CoMnGe (P63/mmc, hexagonal) / DFT (PBEsol) / cell volume V (6 atoms) 70.77 Å³
CsK2Cl3 (P-3m1) / PET-MAD-S 1.6+D3(BJ) (machine-learned potential) / unit cell volume 202.4 Å³ / number of formula units Z 1
Al3InAs2SbP (Pm, monoclinic) / DFT (PBEsol) / unit cell volume (8 atoms) 199.4 Å³
Y3MnNi8 (R-3m) / DFT (r2SCAN) / volume of the conventional unit cell (hexagonal axes, 36 atoms) 523.8 Å³ / volume per atom 14.55 Å³
zinc-blende BeS (F-43m) / sX-LDA / volume of the unit cell 111.1 Å³ / number of formula units Z 4
HgBeGe2N4 (C222, orthorhombic) / DFT (r2SCAN) / unit cell volume 258.4 Å³ / number of atoms in the cell 16
GaS (C2/m) / BEEF-vdW / volume of the conventional unit cell (8 atoms) 189.8 Å³
POCl2F (Cmc21, orthorhombic) / r2SCAN+rVV10 / unit cell volume 436.6 Å³ / number of formula units Z 4
Ga4Na (I4/mmm, tetragonal) / DFT (r2SCAN) / cell volume V 196.0 Å³ / number of formula units Z 2
InAuTi6 (Pm-3, cubic) / DFT (r2SCAN) / unit cell volume 137.4 Å³ / number of formula units Z 1 / volume per atom 17.18 Å³
TiMn2NiO6 (R3, rhombohedral) / r2SCAN+U / cell volume (hexagonal axes) 303.9 Å³ / number of atoms in the cell 30
cadmium oxide (Fm-3m, cubic) / MACE-MPA-0 (machine-learned potential) / cell volume V 108.8 Å³ / number of formula units Z 4
ScAsTe (P4/nmm) / hybrid DFT (HSE06) / unit-cell volume (Z = 2) 131.8 Å³ / volume per atom 21.97 Å³
Ga4Pd3La2Si (P-4m2, tetragonal) / DFT (r2SCAN) / conventional cell volume (10 atoms) 195.1 Å³
InB2Sb3 (Imm2, orthorhombic) / DFT (r2SCAN) / unit cell volume (12 atoms) 274.3 Å³
zinc tin antimonide (P-4m2, tetragonal) / optB88-vdW / cell volume (Z = 1) 133.5 Å³